DFT results

r2SCAN+rVV10 predicts that OsOF5 (osmium oxide pentafluoride) [Pna21] has a volume of the unit cell of 364.3 Å³ and a number of atoms in the cell of 28.

PBEsol predicts that PtS2 (platinum disulfide) [Fd-3m] has a volume of the unit cell of 990.0 Å³ and a number of atoms in the cell of 48.

r2SCAN-L gives Mg4Nb2Pd3Au3 [I4/mmm] a volume of the unit cell (Z = 2) of 401.3 Å³.

r2SCAN gives Ti2TcAl [Fm-3m] a volume of the unit cell of 245.3 Å³ and a number of atoms in the cell of 16.

r2SCAN+D3 gives MgF2·4H2O [I4/m] a volume of the unit cell (30 atoms) of 253.5 Å³.

r2SCAN predicts that LaTiTaO6 [P-31m] has a volume of the unit cell of 245.9 Å³ and a number of atoms in the cell of 18.

r2SCAN predicts that In3Ga11 [Immm] has a volume of the unit cell (Z = 2) of 563.6 Å³.

PBE gives β-NaFeO2-type magnesium tin nitride a volume of the unit cell of 229.1 Å³, a number of formula units Z of 4 and a volume per atom of 14.32 Å³.

PBEsol predicts that In3GaP2Sb2 [R3m] has a volume of the unit cell (hexagonal axes, 24 atoms) of 679.5 Å³.

r2SCAN+U predicts that Ba4Cu2Sc2O9 [Fmmm] has a volume of the unit cell of 1092 Å³ and a number of atoms in the cell of 68.

PBEsol predicts that Cr5Co [Cmmm] (remark: doubtful) has a volume of the unit cell of 133.6 Å³, a number of formula units Z of 2 and a volume per atom of 11.13 Å³.

r2SCAN+D3(BJ) gives W3VS8 [P-6m2] a volume of the unit cell (Z = 1) of 213.7 Å³ and a volume per atom of 17.81 Å³.